At the PBEsol level, InGa5Al2O12 (P1) shows a heat of formation of -2.14 eV/atom.
At the r²SCAN+rVV10 level, CuAu2F8 (P-1) shows a heat of formation of -1.37 eV/atom.
At the r2SCAN level, Zr3CrAl3Ge2 (P-62m) shows a heat of formation of -0.54 eV/atom.
According to optPBE-vdW, Sr2Cu2TiSe5 (C2/m) (remark: doubtful: it includes the strain energy of another functional's geometry) has a heat of formation of -1.20 eV/atom.
At the r²SCAN+rVV10 level, Nb5Al (Cmmm) shows a heat of formation of -0.13 eV/atom.
According to r2SCAN, Li2AgSn2 (I41/amd) has a heat of formation of -0.33 eV/atom.
At the r2SCAN level, HfMnB4 (Cmmm) shows a heat of formation of -0.67 eV/atom.
According to r2SCAN, Zr4Ni3Rh (Pmm2) has a heat of formation of -0.55 eV/atom.